Simulation summary

Q: What does LDA give for YScTi2V2Ir4 (space group C222)?
A: The volume of the unit cell is 348.1 Å³ and the number of atoms in the cell is 20.

Task: estimate the r²SCAN result for IrNaGe (space group P4/nmm, no. 129).
Answer: cell volume V 117.0 Å³ and number of atoms in the cell 6

Task: estimate the PBEsol result for chromium(III) nitride (space group P-6m2, no. 187).
Answer: volume of the unit cell (Z = 1) 15.60 Å³ and volume per atom 7.801 Å³

Task: estimate the PBE0 result for SrMgF4 (space group Cmc21).
Answer: unit cell volume (24 atoms) 323.8 Å³

Task: estimate the r2SCAN+D3(BJ) result for AgZr2Hf (space group P4/mmm, no. 123).
Answer: cell volume V 84.09 Å³, number of atoms in the cell 4 and volume per atom 21.02 Å³

Task: estimate the WC result for TiWCN (space group R3m).
Answer: unit cell volume (hexagonal axes) 120.1 Å³ and number of atoms in the cell 12

Q: What does r²SCAN give for Sr2CuAuP2 (space group P-6m2)?
A: The volume of the unit cell (6 atoms) is 132.2 Å³ and the volume per atom is 22.04 Å³.

Task: estimate the r²SCAN result for In2Li4O5 (space group Cmmm, no. 65).
Answer: cell volume 241.6 Å³ and number of formula units Z 2

Task: estimate the PET-OMat (a learned potential that was trained on PBE), at its own relaxed structure and not DFT's result for L21 GaHfNi2.
Answer: conventional cell volume (16 atoms) 223.0 Å³

Task: estimate the PET-OMat-S (machine-learned potential) result for B3AlAs4 (space group Amm2, no. 38).
Answer: cell volume (16 atoms) 262.4 Å³ and volume per atom 16.40 Å³

Task: estimate the r2SCAN+rVV10 result for yttrium thiophosphate (space group P21/c, no. 14).
Answer: cell volume V 568.6 Å³ and number of formula units Z 4

Task: estimate the PBEsol result for Ti2Ta2NbIr5 (space group P4/mmm).
Answer: unit cell volume 151.9 Å³ and number of atoms in the cell 10

Task: estimate the PBEsol result for Al2AsBi (space group R3m).
Answer: conventional cell volume (hexagonal axes) 325.7 Å³ and number of atoms in the cell 12

Task: estimate the RPBE result for Ag2Y (space group I4/mmm, no. 139).
Answer: unit cell volume 135.4 Å³ and number of formula units Z 2

Q: What does r²SCAN give for SrPd3Al5 (space group Cmcm)?
A: The unit cell volume is 677.5 Å³ and the number of atoms in the cell is 36.

Q: What does HISS give for CaGe2S3 (space group P-3m1, no. 164)?
A: The conventional cell volume (6 atoms) is 126.3 Å³.